DFT results

Formula & Symmetry & System & Method & Result \\
\hline
PtCuAl₂ & No. 139 & - & r²SCAN & lowest zone-center optical phonon frequency (negative if imaginary) 96.25 1/cm \\
TaTi₂SiC₄ & No. 156 & under uniaxial strain of -2.4% in the [0001] direction, other dimensions fixed & MACE-MPA-0 (machine-learned potential) & lowest zone-center optical phonon frequency (negative if imaginary) 73.25 1/cm \\
In3Al3NP5 & P3m1 & +1.5% uniaxial strain along [1-100], other dimensions held & GGA-PBEsol & lowest zone-center optical phonon frequency (negative if imaginary) 37.41 1/cm \\
CsTlIn₂Cl₄ & No. 10 & - & GGA-PBEsol & lowest zone-center optical phonon frequency (negative if imaginary) -61.80 1/cm; average high-frequency dielectric constant 4.238; polarization-averaged long-wavelength refractive index 2.059 \\
Ba₂SrCaS₄ & No. 10 & [100] axis strained uniaxially by +0.75% & r²SCAN & lowest zone-center optical phonon frequency (negative if imaginary) 69.61 1/cm \\
ZrTi₃B₄ & No. 25 & - & GGA-PBEsol & lowest zone-center optical phonon frequency (negative if imaginary) 170.7 1/cm; electron-phonon coupling parameter 0.418; mean free path of electrons at 300 K 4.005 nm \\
ScCuAl₂ & No. 123 & - & LDA & lowest zone-center optical phonon frequency (negative if imaginary) 124.6 1/cm \\
CdMgPt₂Al & No. 119 & - & r²SCAN & lowest zone-center optical phonon frequency (negative if imaginary) 70.68 1/cm \\